When hexagonal WMoSe4 (P-6m2) is calculated with GFN1-xTB (tight binding), the cell volume V is 116.1 Å³ and the number of formula units Z is 1.
When rutile titania is calculated with TM, the cell volume V is 63.29 Å³, the number of atoms in the cell is 6 and the volume per atom is 10.55 Å³.
When trigonal Cs2PuCl6 (dicesium plutonium hexachloride) (P-3m1) is calculated with PET-OMat-S (machine-learned potential), the unit cell volume (9 atoms) is 317.1 Å³.
We ran DFT (r2SCAN) on tetragonal SmRh2B2C (I4/mmm) and found that its volume of the conventional unit cell (12 atoms) is 150.6 Å³ and its volume per atom is 12.55 Å³.
We ran DFT (r2SCAN) on trigonal Hf2TiO6 (P-3m1) and found that its unit cell volume is 92.42 Å³, its number of atoms in the cell is 9 and its volume per atom is 10.27 Å³.
When hexagonal ZnIn5 (P-6m2) is calculated with DFT (r2SCAN), the unit cell volume is 147.8 Å³ and the number of formula units Z is 1.
When rhombohedral NbMoCN (R3m) is calculated with hybrid DFT (HSE06), the unit cell volume (hexagonal axes, Z = 3) is 127.0 Å³.
When triclinic CaS2O7 (calcium pyrosulfate) (P-1) is calculated with DFT (PBEsol), the unit cell volume (20 atoms) is 337.0 Å³ and the volume per atom is 16.85 Å³.